First-principles data

Task: estimate the DFT (r2SCAN) result for PuCu2 intermetallic (space group Imma, orthorhombic).
Answer: field gradient Vzz (Cu) 4.11 ×10²¹ V/m², field gradient's asymmetry (Cu) 0.46, quadrupole coupling size (Cu) 21.9 MHz and highest NQR line (Cu) 11.3 MHz

Q: What does WC give for strontium scandium silver telluride (SrScAgTe3) (space group C2/m, monoclinic)?
A: The energy relative to the P21/m structure is 64.53 meV/atom.

Task: estimate the r2SCAN+rVV10 result for Ca2InBi2 (space group P63/mmc).
Answer: absorption of a small sphere in water (400 to 700 nm) 17 μm²/μm³ and absorption of a small sphere in water (700 to 1350 nm) 5.8 μm²/μm³

Q: What does r2SCAN+U give for TbFe3(BO3)4 (space group R32)?
A: The electrons per atom (filled shells, Tb 5d) is 1.1, the band centre from the valence band top (filled shells, Tb 5d) is -3.46 eV, the electrons per atom (filled shells, Fe 3d) is 5.6, the band centre from the valence band top (filled shells, Fe 3d) is -5.84 eV, the electrons per atom (filled shells, B 2p) is 1.0 and the band centre from the valence band top (filled shells, B 2p) is -4.83 eV.

Q: What does r2SCAN+rVV10 give for Ag3PtI2Cl6 (space group C2/m, monoclinic)?
A: The net magnetic moment is 0.00 μB/atom.

Task: estimate the r2SCAN+SOC result for Nb2GaAl3 intermetallic (space group R-3m, rhombohedral) (P = 9 GPa).
Answer: density of states within about 0.2 eV of the Fermi level 0.511 states/eV per atom

Q: What does r2SCAN+rVV10 give for europium gallium bromide (EuGa2Br8) (space group C2/m, monoclinic)?
A: The distance to the next valence band of its spin is 0.00 eV.

Task: estimate the DFT (r2SCAN) result for potassium mercury fluoride (K3Hg4F12) (space group Im-3, cubic).
Answer: calculated band gap 0.00 eV

Q: What does DFT (r2SCAN) give for yttrium rhodium silicide (Y2Rh6Si) (space group Fm-3m, cubic)?
A: The interband ε2 (3 eV) is 13 and the interband ε2 (5 eV) is 8.2.

Task: estimate the r2SCAN+SOC result for holes in calcium lanthanum copper sulfide (CaLa4Cu6S10) (space group P-1, triclinic).
Answer: highest power factor over relaxation time (300 K) 6.5 ×10¹⁰ W/(m K² s), highest power factor over relaxation time (600 K) 15 ×10¹⁰ W/(m K² s) and highest power factor over relaxation time (900 K) 19 ×10¹⁰ W/(m K² s)

Task: estimate the DFT (r2SCAN) result for chalcopyrite Ga2AsP.
Answer: field gradient Vzz (Ga) -1.00 ×10²¹ V/m², field gradient's asymmetry (Ga) 0.93, quadrupole coupling size (Ga) 4.13 MHz, highest NQR line (Ga) 2.34 MHz, field gradient Vzz (As) -0.49 ×10²¹ V/m² and field gradient's asymmetry (As) 0.00

Q: What does r2SCAN+rVV10 give for Rb4N2Br3 (space group C2/c, monoclinic)?
A: The volume is 34.6 Å³/atom.

Task: estimate the hybrid DFT (HSE06) result for Bi3Mn4O12(NO3) (space group P312, trigonal).
Answer: calculated least direct gap 2.37 eV and calculated band gap with spin-orbit coupling 2.25 eV

Task: estimate the r2SCAN+rVV10 result for C16H12Br2N4Zn (space group P-1, triclinic).
Answer: energy above hull 266 meV/atom, cohesive energy 5.04 eV/atom and density 2.02 g/cm³

Task: estimate the DFT (r2SCAN) result for barium palladium indium silicide (BaPdIn2Si) (space group I4mm, tetragonal).
Answer: interband ε2 (0.5 eV) 30, interband ε2 (0.75 eV) 13, interband ε2 (1 eV) 11, interband ε2 (1.25 eV) 17, interband ε2 (1.5 eV) 16 and interband ε2 (2 eV) 22

Q: What does DFT (r2SCAN) give for Sc4Pd3 intermetallic (space group R-3m, rhombohedral)?
A: The interband ε2 (0.5 eV) is 67, the interband ε2 (0.75 eV) is 61, the interband ε2 (1 eV) is 35, the interband ε2 (1.25 eV) is 20, the interband ε2 (1.5 eV) is 13 and the interband ε2 (2 eV) is 11.